Calculated properties

When Ga$_3$Al$_2$P$_4$Sb in No. 160 is calculated with r2SCAN meta-GGA, the unit cell volume (hexagonal axes) is 658.4 Å³ and the number of formula units Z is 3.
We ran r2SCAN meta-GGA on Ru2VSi in Fm-3m and found that its unit cell volume is 205.1 Å³ and its number of formula units Z is 4.
We ran DFT (PBEsol) on HfZrO$_4$ in No. 11 and found that its unit cell volume is 131.3 Å³ and its number of atoms in the cell is 12.
When MnTiO$_4$ in No. 65 is calculated with MACE-MPA-0 (machine-learned potential) (remark: not the ground state), the unit cell volume (Z = 2) is 123.0 Å³.
We ran SevenNet-l3i5 (machine-learned potential) on BaGa2Al2 in C2/m and found that its unit cell volume is 468.6 Å³ and its number of formula units Z is 4.
When Fe$_9$Co$_5$Ni$_2$ in No. 123 is calculated with DFT (PBEsol), the unit cell volume (Z = 1) is 176.3 Å³ and the volume per atom is 11.02 Å³.
When rocksalt RhH is calculated with r2SCAN meta-GGA, the unit cell volume is 64.96 Å³ and the number of atoms in the cell is 8.
We ran SevenNet-l3i5 (machine-learned potential) on MnFeInGa in No. 47 and found that its volume of the unit cell is 60.71 Å³ and its number of atoms in the cell is 4.
When GaAl$_2$As$_3$ in No. 164 is calculated with DFT (PBE), the cell volume is 228.2 Å³, the number of formula units Z is 2 and the volume per atom is 19.02 Å³.
When Rh$_4$IrZn$_5$ in No. 123 is calculated with r2SCAN meta-GGA, the conventional cell volume is 133.5 Å³ and the number of atoms in the cell is 10.
We ran r2SCAN meta-GGA on Ba$_2$Pt$_3$Ge$_5$ in No. 72 and found that its unit cell volume is 847.2 Å³ and its number of atoms in the cell is 40.
When Au$_2$InAlS$_2$Se$_2$ in No. 1 is calculated with HSE06 hybrid DFT, the cell volume V is 200.5 Å³, the number of formula units Z is 1 and the volume per atom is 25.06 Å³.